DFT results

When monoclinic C4H18B10N2 in C2/c is calculated with r2SCAN+rVV10 shifted to the HSE06 gap, the absorption threshold for vertical transitions at α = 1 μm⁻¹ is 3.96 eV, the calculated optical absorption onset relative to E_g is 0.05 eV, the absorption threshold for vertical transitions at α = 10 μm⁻¹ is 4.06 eV, the absorption coefficient at 589 nm from direct transitions is 0.00 per μm and the η_max of an ideal 0.5 μm thick solar cell (direct transitions only) is 0.0 %.

We ran r2SCAN+rVV10 shifted to the HSE06 gap on CsPmIn2Br6 in R3 (remark: 4f levels left out) and found that its absorption threshold for vertical transitions at α = 1 μm⁻¹ is 4.01 eV, its calculated optical absorption onset relative to E_g is 0.23 eV, its absorption threshold for vertical transitions at α = 10 μm⁻¹ is 4.01 eV, its absorption coefficient at 589 nm from direct transitions is 0.00 per μm and its η_max of an ideal 0.5 μm thick solar cell (direct transitions only) is 0.0 %.

When hexagonal SrSO4 (strontium sulfate) in P6_422 is calculated with r2SCAN shifted to the HSE06 gap, the absorption threshold for vertical transitions at α = 1 μm⁻¹ is 8.42 eV, the calculated optical absorption onset relative to E_g is 1.13 eV, the absorption threshold for vertical transitions at α = 10 μm⁻¹ is 9.21 eV, the absorption coefficient at 589 nm from direct transitions is 0.00 per μm and the η_max of an ideal 0.5 μm thick solar cell (direct transitions only) is 0.0 %.

When monoclinic Bi3O12Ti3Y in Pc is calculated with r2SCAN shifted to the HSE06 gap, the absorption threshold for vertical transitions at α = 1 μm⁻¹ is 4.44 eV, the calculated optical absorption onset relative to E_g is 0.55 eV, the absorption threshold for vertical transitions at α = 10 μm⁻¹ is 4.72 eV, the absorption coefficient at 589 nm from direct transitions is 0.00 per μm and the η_max of an ideal 0.5 μm thick solar cell (direct transitions only) is 0.0 %.

When orthorhombic K2PbO3 (potassium plumbate) in Cmc2_1 is calculated with r2SCAN shifted to the HSE06 gap, the absorption threshold for vertical transitions at α = 1 μm⁻¹ is 2.82 eV, the calculated optical absorption onset relative to E_g is 0.07 eV, the absorption threshold for vertical transitions at α = 10 μm⁻¹ is 3.39 eV, the absorption coefficient at 589 nm from direct transitions is 0.00 per μm and the η_max of an ideal 0.5 μm thick solar cell (direct transitions only) is 6.6 %.

When HAsTeO5 in P21/c is calculated with r2SCAN+rVV10 shifted to the HSE06 gap, the absorption threshold for vertical transitions at α = 1 μm⁻¹ is 5.01 eV, the calculated optical absorption onset relative to E_g is 0.08 eV, the absorption threshold for vertical transitions at α = 10 μm⁻¹ is 5.28 eV, the absorption coefficient at 589 nm from direct transitions is 0.00 per μm and the η_max of an ideal 0.5 μm thick solar cell (direct transitions only) is 0.0 %.

When monoclinic Ac2Br8Pb in C2/m is calculated with r2SCAN shifted to the HSE06 gap + spin-orbit coupling, the absorption threshold for vertical transitions at α = 1 μm⁻¹ is 3.48 eV, the calculated optical absorption onset relative to E_g is 0.04 eV, the absorption threshold for vertical transitions at α = 10 μm⁻¹ is 3.93 eV, the absorption coefficient at 589 nm from direct transitions is 0.00 per μm and the η_max of an ideal 0.5 μm thick solar cell (direct transitions only) is 1.3 %.

We ran r2SCAN shifted to the HSE06 gap on zircon-type scandium vanadate and found that its absorption threshold for vertical transitions at α = 1 μm⁻¹ is 4.66 eV, its calculated optical absorption onset relative to E_g is 0.50 eV, its absorption threshold for vertical transitions at α = 10 μm⁻¹ is 5.03 eV, its absorption coefficient at 589 nm from direct transitions is 0.00 per μm and its η_max of an ideal 0.5 μm thick solar cell (direct transitions only) is 0.0 %.

When CsGdCdS3 in Cmcm is calculated with r2SCAN+rVV10 shifted to the HSE06 gap, the absorption threshold for vertical transitions at α = 1 μm⁻¹ is 3.89 eV, the calculated optical absorption onset relative to E_g is 0.13 eV, the absorption threshold for vertical transitions at α = 10 μm⁻¹ is 4.00 eV, the absorption coefficient at 589 nm from direct transitions is 0.00 per μm and the η_max of an ideal 0.5 μm thick solar cell (direct transitions only) is 0.1 %.

When rhombohedral Cl6Li2PbSn in R3 is calculated with r2SCAN+rVV10 shifted to the HSE06 gap, the absorption threshold for vertical transitions at α = 1 μm⁻¹ is 4.53 eV, the calculated optical absorption onset relative to E_g is 0.12 eV, the absorption threshold for vertical transitions at α = 10 μm⁻¹ is 4.57 eV, the absorption coefficient at 589 nm from direct transitions is 0.00 per μm and the η_max of an ideal 0.5 μm thick solar cell (direct transitions only) is 0.0 %.

We ran r2SCAN shifted to the HSE06 gap on rhombohedral Ca2O8Pd3 in R-3m and found that its absorption threshold for vertical transitions at α = 1 μm⁻¹ is 2.89 eV, its calculated optical absorption onset relative to E_g is 0.11 eV, its absorption threshold for vertical transitions at α = 10 μm⁻¹ is 3.53 eV, its absorption coefficient at 589 nm from direct transitions is 0.00 per μm and its η_max of an ideal 0.5 μm thick solar cell (direct transitions only) is 5.1 %.

When rhombohedral O12Tm6W in R-3 is calculated with r2SCAN shifted to the HSE06 gap (remark: 4f levels left out), the absorption threshold for vertical transitions at α = 1 μm⁻¹ is 4.55 eV, the calculated optical absorption onset relative to E_g is 0.08 eV, the absorption threshold for vertical transitions at α = 10 μm⁻¹ is 5.09 eV, the absorption coefficient at 589 nm from direct transitions is 0.00 per μm and the η_max of an ideal 0.5 μm thick solar cell (direct transitions only) is 0.0 %.

When tetragonal C20H20S4Sn in I-4 is calculated with r2SCAN+rVV10 shifted to the HSE06 gap, the absorption threshold for vertical transitions at α = 1 μm⁻¹ is 4.67 eV, the calculated optical absorption onset relative to E_g is 0.02 eV, the absorption threshold for vertical transitions at α = 10 μm⁻¹ is 4.79 eV, the absorption coefficient at 589 nm from direct transitions is 0.00 per μm and the η_max of an ideal 0.5 μm thick solar cell (direct transitions only) is 0.0 %.

We ran r2SCAN shifted to the HSE06 gap on monoclinic FLaMo2O7 in P2/c and found that its absorption threshold for vertical transitions at α = 1 μm⁻¹ is 4.79 eV, its calculated optical absorption onset relative to E_g is 0.17 eV, its absorption threshold for vertical transitions at α = 10 μm⁻¹ is 4.95 eV, its absorption coefficient at 589 nm from direct transitions is 0.00 per μm and its η_max of an ideal 0.5 μm thick solar cell (direct transitions only) is 0.0 %.

We ran r2SCAN+U shifted to the HSE06 gap on monoclinic CNa2O7SiV in P2_1/m and found that its absorption threshold for vertical transitions at α = 1 μm⁻¹ is 3.03 eV, its calculated optical absorption onset relative to E_g is 0.14 eV, its absorption threshold for vertical transitions at α = 10 μm⁻¹ is 4.67 eV, its absorption coefficient at 589 nm from direct transitions is 0.00 per μm and its η_max of an ideal 0.5 μm thick solar cell (direct transitions only) is 3.5 %.

When C10H11NO2 in P21 is calculated with r2SCAN+rVV10 shifted to the HSE06 gap, the absorption threshold for vertical transitions at α = 1 μm⁻¹ is 4.56 eV, the calculated optical absorption onset relative to E_g is 0.07 eV, the absorption threshold for vertical transitions at α = 10 μm⁻¹ is 4.56 eV, the absorption coefficient at 589 nm from direct transitions is 0.00 per μm and the η_max of an ideal 0.5 μm thick solar cell (direct transitions only) is 0.0 %.

When orthorhombic MgMn2O8P2 in Amm2 is calculated with r2SCAN+U shifted to the HSE06 gap, the absorption threshold for vertical transitions at α = 1 μm⁻¹ is 5.72 eV, the calculated optical absorption onset relative to E_g is 1.01 eV, the absorption threshold for vertical transitions at α = 10 μm⁻¹ is 7.23 eV, the absorption coefficient at 589 nm from direct transitions is 0.00 per μm and the η_max of an ideal 0.5 μm thick solar cell (direct transitions only) is 0.0 %.

We ran r2SCAN shifted to the HSE06 gap on trigonal CaO6TiW in P-31c and found that its absorption threshold for vertical transitions at α = 1 μm⁻¹ is 4.97 eV, its calculated optical absorption onset relative to E_g is 0.07 eV, its absorption threshold for vertical transitions at α = 10 μm⁻¹ is 5.06 eV, its absorption coefficient at 589 nm from direct transitions is 0.00 per μm and its η_max of an ideal 0.5 μm thick solar cell (direct transitions only) is 0.0 %.

When tetragonal BiCl2LaO2 in P4mm is calculated with r2SCAN shifted to the HSE06 gap, the absorption threshold for vertical transitions at α = 1 μm⁻¹ is 3.94 eV, the calculated optical absorption onset relative to E_g is 0.39 eV, the absorption threshold for vertical transitions at α = 10 μm⁻¹ is 5.01 eV, the absorption coefficient at 589 nm from direct transitions is 0.00 per μm and the η_max of an ideal 0.5 μm thick solar cell (direct transitions only) is 0.1 %.

We ran r2SCAN+rVV10 shifted to the HSE06 gap on TlPb2InCl8 in P2/m and found that its absorption threshold for vertical transitions at α = 1 μm⁻¹ is 3.59 eV, its calculated optical absorption onset relative to E_g is 0.38 eV, its absorption threshold for vertical transitions at α = 10 μm⁻¹ is 4.64 eV, its absorption coefficient at 589 nm from direct transitions is 0.00 per μm and its η_max of an ideal 0.5 μm thick solar cell (direct transitions only) is 1.0 %.

When ThTi2O6 in C2/m is calculated with r2SCAN shifted to the HSE06 gap, the absorption threshold for vertical transitions at α = 1 μm⁻¹ is 4.96 eV, the calculated optical absorption onset relative to E_g is 0.28 eV, the absorption threshold for vertical transitions at α = 10 μm⁻¹ is 5.01 eV, the absorption coefficient at 589 nm from direct transitions is 0.00 per μm and the η_max of an ideal 0.5 μm thick solar cell (direct transitions only) is 0.0 %.

When trigonal CsO8P2Pa in P-3 is calculated with r2SCAN shifted to the HSE06 gap, the absorption threshold for vertical transitions at α = 1 μm⁻¹ is 4.99 eV, the calculated optical absorption onset relative to E_g is 0.47 eV, the absorption threshold for vertical transitions at α = 10 μm⁻¹ is 5.05 eV, the absorption coefficient at 589 nm from direct transitions is 0.00 per μm and the η_max of an ideal 0.5 μm thick solar cell (direct transitions only) is 0.0 %.

We ran r2SCAN+rVV10 shifted to the HSE06 gap on monoclinic C2H8NO5P in P2_1/c and found that its absorption threshold for vertical transitions at α = 1 μm⁻¹ is 7.02 eV, its calculated optical absorption onset relative to E_g is 0.04 eV, its absorption threshold for vertical transitions at α = 10 μm⁻¹ is 7.35 eV, its absorption coefficient at 589 nm from direct transitions is 0.00 per μm and its η_max of an ideal 0.5 μm thick solar cell (direct transitions only) is 0.0 %.

When orthorhombic BaNa2OS in Cmcm is calculated with r2SCAN shifted to the HSE06 gap, the absorption threshold for vertical transitions at α = 1 μm⁻¹ is 3.74 eV, the calculated optical absorption onset relative to E_g is 0.10 eV, the absorption threshold for vertical transitions at α = 10 μm⁻¹ is 4.69 eV, the absorption coefficient at 589 nm from direct transitions is 0.00 per μm and the η_max of an ideal 0.5 μm thick solar cell (direct transitions only) is 0.4 %.

When rhombohedral Cs2NaBiCl6 (cesium sodium bismuth chloride) in R-3 is calculated with r2SCAN shifted to the HSE06 gap + spin-orbit coupling, the absorption threshold for vertical transitions at α = 1 μm⁻¹ is 4.01 eV, the calculated optical absorption onset relative to E_g is 0.30 eV, the absorption threshold for vertical transitions at α = 10 μm⁻¹ is 4.01 eV, the absorption coefficient at 589 nm from direct transitions is 0.00 per μm and the η_max of an ideal 0.5 μm thick solar cell (direct transitions only) is 0.0 %.

We ran r2SCAN shifted to the HSE06 gap on trigonal Al2O8RaSi2 in P-3 and found that its absorption threshold for vertical transitions at α = 1 μm⁻¹ is 7.23 eV, its calculated optical absorption onset relative to E_g is 0.79 eV, its absorption threshold for vertical transitions at α = 10 μm⁻¹ is 7.98 eV, its absorption coefficient at 589 nm from direct transitions is 0.00 per μm and its η_max of an ideal 0.5 μm thick solar cell (direct transitions only) is 0.0 %.

We ran r2SCAN shifted to the HSE06 gap on Ag2MgZr2F14 in C2/m and found that its absorption threshold for vertical transitions at α = 1 μm⁻¹ is 3.06 eV, its calculated optical absorption onset relative to E_g is 0.07 eV, its absorption threshold for vertical transitions at α = 10 μm⁻¹ is 3.23 eV, its absorption coefficient at 589 nm from direct transitions is 0.00 per μm and its η_max of an ideal 0.5 μm thick solar cell (direct transitions only) is 3.8 %.

When tetragonal CuGdOS in P4/nmm is calculated with r2SCAN shifted to the HSE06 gap, the absorption threshold for vertical transitions at α = 1 μm⁻¹ is 2.82 eV, the calculated optical absorption onset relative to E_g is 0.06 eV, the absorption threshold for vertical transitions at α = 10 μm⁻¹ is 3.53 eV, the absorption coefficient at 589 nm from direct transitions is 0.00 per μm and the η_max of an ideal 0.5 μm thick solar cell (direct transitions only) is 6.5 %.

When Mn(OH)Cl in Pnma is calculated with r2SCAN+U+rVV10 shifted to the HSE06 gap, the absorption threshold for vertical transitions at α = 1 μm⁻¹ is 5.48 eV, the calculated optical absorption onset relative to E_g is 0.75 eV, the absorption threshold for vertical transitions at α = 10 μm⁻¹ is 6.01 eV, the absorption coefficient at 589 nm from direct transitions is 0.00 per μm and the η_max of an ideal 0.5 μm thick solar cell (direct transitions only) is 0.0 %.

When tetragonal BaFe2La2O7 in I4/mmm is calculated with r2SCAN+U shifted to the HSE06 gap, the absorption threshold for vertical transitions at α = 1 μm⁻¹ is 3.91 eV, the calculated optical absorption onset relative to E_g is 0.19 eV, the absorption threshold for vertical transitions at α = 10 μm⁻¹ is 4.04 eV, the absorption coefficient at 589 nm from direct transitions is 0.00 per μm and the η_max of an ideal 0.5 μm thick solar cell (direct transitions only) is 0.1 %.

When monoclinic Tl2Mn(SO4)2·6H2O in P2_1/c is calculated with r2SCAN+U+rVV10 shifted to the HSE06 gap, the absorption threshold for vertical transitions at α = 1 μm⁻¹ is 5.45 eV, the calculated optical absorption onset relative to E_g is 0.51 eV, the absorption threshold for vertical transitions at α = 10 μm⁻¹ is 6.78 eV, the absorption coefficient at 589 nm from direct transitions is 0.00 per μm and the η_max of an ideal 0.5 μm thick solar cell (direct transitions only) is 0.0 %.

When LiAtO3 in P63 is calculated with r2SCAN shifted to the HSE06 gap, the absorption threshold for vertical transitions at α = 1 μm⁻¹ is 4.36 eV, the calculated optical absorption onset relative to E_g is 0.46 eV, the absorption threshold for vertical transitions at α = 10 μm⁻¹ is 4.52 eV, the absorption coefficient at 589 nm from direct transitions is 0.00 per μm and the η_max of an ideal 0.5 μm thick solar cell (direct transitions only) is 0.0 %.